First-principles data

crystal & space group & system & theory & remark & result \\
\hline
P63mc Ru7B3(10-10) on P2/c InTaO4(010) & - & - & r2SCAN+rVV10 & this method failed a lab check: work of separation & work of separation (WoS) 1.77 J/m^2 \\
Ca2Ag7Al12 & P-6 & - & r2SCAN & - & L* (CIELAB colour) 86; color coordinate a* -1; yellowness (b*) -2; colour coordinate C* (CIELAB) 2 \\
trigonal PaPdGeH & No. 156 & - & HSE06 & - & calculated direct band gap 0.58 eV; calculated band-gap energy (incl. SOC) 0.32 eV; calculated smallest direct gap including spin–orbit coupling (SOC) 0.47 eV \\
rhombohedral Mg4Pt2Zn & No. 166 & - & r2SCAN & - & plasma frequency 5.32 eV; root-mean-square Fermi velocity 7.36 ×10⁵ m/s; product of electrical resistivity ρ and carrier mean free path λ 14.0 ×10⁻¹⁶ Ω m²; smallest intraband plasma frequency 3.99 eV; ωp,max 5.88 eV; ρλ along the most favorable axis 12.1 ×10⁻¹⁶ Ω m² \\
cubic CsPa2O6 & No. 227 & - & r2SCAN & - & mean Bader charge on cesium atoms 0.93 e; mean Bader charge on protactinium atoms 3.00 e; mean Bader charge on oxygen atoms -1.15 e \\
trigonal SrHgTc2O8 & No. 164 & - & r2SCAN+rVV10 & - & ab-plane effective electron mass 1.5 m_e; electron effective mass me* along the c direction 5.4 m_e \\
tetragonal SrRuPF(100) surface & No. 129 & d_slab = 8.0 Å & r2SCAN+SOC & - & calculated bandgap energy 0.00 eV \\
amorphous La53Si26Al21 oxide & - & - & r2SCAN+rVV10 & a learned potential made the glass; this method failed its lab check; its conductivities tend to be low & AF thermal conductivity at 100 K 0.376 W m-1 K-1; AF thermal conductivity at 150 K 0.500 W m-1 K-1; AF thermal conductivity at 200 K 0.583 W m-1 K-1; AF thermal conductivity at 250 K 0.639 W m-1 K-1; AF thermal conductivity at 400 K 0.729 W m-1 K-1; AF thermal conductivity at 500 K 0.757 W m-1 K-1 \\
tetragonal ThCuPO & No. 129 & - & r2SCAN+rVV10 & - & magnetic moment per atom 0.00 μ_B/atom \\
La4RhPtTe2 & P2/m & - & r2SCAN+rVV10 & metallic, and in good metals electrons carry most of the heat & Pugh ratio (K/G) 2.65; longitudinal wave velocity 3.58 km s⁻¹; shear wave velocity 1.79 km s⁻¹; average elastic wave velocity vm 2.01 km s⁻¹; Debye temperature θD 192 K; κ_min 0.41 W m-1 K-1 \\
cubic CdS(110) on a cubic SnF3(100) substrate & - & - & r2SCAN+rVV10 & - & work of separation (WoS) 0.49 J/m^2; minimum atom–atom distance between film and substrate 2.48 Å; interface dipole potential -0.29 eV \\
orthorhombic Sr2GaSbTe5 & No. 36 & - & r2SCAN+rVV10 & - & B0 37 GPa \\
monoclinic SrMoF6 & No. 12 & - & HSE06 & - & size of the largest magnetic moment inside any molybdenum atomic sphere 1.10 μB \\
monoclinic K3Y2ScS6 & No. 12 & calculated at 600 K & r2SCAN+rVV10 & - & median mean free path of heat carriers 13 nm; median group speed of heat-conducting phonon modes 2.9 km s⁻¹; median heat-carrier lifetime 4.1 ps \\
tetragonal Nd4GeSe3(100) surface & No. 139 & - & RPBE & - & DFT-RPBE adsorption energy Ead of molecularly adsorbed N2 -0.19 eV \\
tetragonal LiAgAl2Se4 & No. 121 & - & PBEsol & - & lowest q = 0 optical phonon frequency ν_opt (minus sign if imaginary) 53.74 cm^-1; average high-frequency dielectric constant 6.083; isotropically averaged refractive index n(λ → ∞) 2.466; double refraction (ne − no) 0.016 \\
orthorhombic FePt2SbO8 & No. 71 & temperature: 300 & HSE06 & - & relative contribution of four-phonon processes to the scattering of heat-carrying modes at 300 K, from the Boltzmann transport equation with HSE06 5.4 %; MFP below which phonons contribute 50% of κ_lat at 300 K (HSE06, BTE) 114.7 nm \\
KGd(SeO4)2 & P-3m1 & - & r2SCAN & - & conduction-band effective mass 0.71 m_e \\
monoclinic SrMgZn & No. 14 & - & r2SCAN & - & ρλ along the worst axis 30.1 ×10⁻¹⁶ Ω m² \\
monoclinic Hf3ZrTiSe10 & No. 8 & free-standing 2D crystal, 2-layer stack & r2SCAN & - & calculated smallest direct gap 0.402 eV \\
rhombohedral MgAl10O16 & No. 160 & - & r2SCAN & - & first-step mass uptake from ice 13.1 % \\
tetragonal PtCo4Al5 & No. 83 & - & EAM (force field) & doubtful: it relaxed to a cell whose proportions differ from the given one's by over 8% & c11 96.75 GPa; c12 78.55 GPa; c13 114.5 GPa; c33 200.0 GPa; c44 53.44 GPa \\
orthorhombic Mn6Co5Ge & No. 47 & double counting: fixed, bands: r2scan, kelvin: 600 & r2SCAN+DMFT at 600 K with a fixed double counting, paramagnetic & - & energy gap from paramagnetic DMFT 0.0 eV; largest dynamically screened local magnetic moment along a single axis in the paramagnetic phase (DMFT) 3.34 μB; largest equal-time local moment along one axis in DMFT 3.54 μB \\
CuAlSeS & I212121 & at 300 K & r2SCAN & - & 50% thermal conductivity accumulation frequency at 100 nm grain size 47 cm^-1; 90% thermal conductivity accumulation frequency at 100 nm grain size 141 cm^-1 \\